DFT results

Calculations on CoNbO4 [C2/m] with PET-OMAD-S (machine-learned potential) yield a unit cell volume (Z = 4) of 278.7 Å³.

Calculations on RuAl [P2/m] with N12 yield a unit cell volume of 81.97 Å³, a number of formula units Z of 3 and a volume per atom of 13.66 Å³.

Calculations on Mn2IrCo2PtAl2 [P-4m2] with r2SCAN yield a unit cell volume (Z = 1) of 103.7 Å³ and a volume per atom of 12.97 Å³.

With HSE06, we obtain for Ca2Si2As3P [C2] a unit cell volume (16 atoms) of 376.6 Å³.

With MACE-MPA-0 (machine-learned potential), we obtain for Ru3Ni2Co2 [C2/m] a unit cell volume (Z = 2) of 173.4 Å³ and a volume per atom of 12.39 Å³.

With r2SCAN, we obtain for Mg2SiTe2Se2 [Fmm2] a unit cell volume of 859.2 Å³ and a number of formula units Z of 4.

With PBEsol, we obtain for tetragonal TlInTe2 [I4/mcm] a unit cell volume (16 atoms) of 503.8 Å³.

Calculations on Mg2CdTe3 [Cc] with PET-OMat-S (machine-learned potential) yield a unit cell volume of 843.3 Å³ and a number of formula units Z of 4.

Calculations on BaCd2AsP [P3m1] with r2SCAN+rVV10 yield a unit cell volume of 131.4 Å³ and a number of formula units Z of 1.

Calculations on rhombohedral BaTiO3 [R3m] with r2SCAN yield a unit cell volume (hexagonal axes) of 195.4 Å³ and a number of atoms in the cell of 15.

With HSE06, we obtain for ScZrNO2 [I212121] a unit cell volume (20 atoms) of 248.7 Å³.

With r2SCAN, we obtain for Zn6P3As [R-3m] a unit cell volume (hexagonal axes) of 554.2 Å³ and a number of formula units Z of 3.